Computed values

Compound  Space group  Method  ΔE_hull [meV/atom]  E_coh per atom [eV per atom]  Mass per unit volume [g/cm3]
Al2(CN2)3  R-3c  r²SCAN  70  5.87  2.47